Computed values

Calculations on MgAgAu in Imm2 with r²SCAN yield a per-atom electron population of the occupied Ag(4d) states of 9.9, a normalized first moment of the occupied Ag 4d projected density of states about EF of -5.04 eV, a per-atom electron population of the occupied Au(5d) states of 9.8 and a normalized first moment of the occupied Au 5d projected density of states about EF of -4.71 eV.
Calculations on the (011) surface of RbCON4H in P-1 (ending in N over N and N) with r²SCAN yield a direction-averaged surface stress (tensile positive) of -0.3 N/m.
Calculations on Pt4AgTi4Cu in Pmm2 with MACE-MPA-0 (machine-learned potential) yield a V/N of 15.6 Å^3/atom.
With r²SCAN, we obtain for LiYGa4 in P-6m2 a reflectivity (450 nm) of 59 %, a reflectivity (550 nm) of 58 %, a reflectivity (633 nm) of 62 % and a reflectivity (650 nm) of 62 %.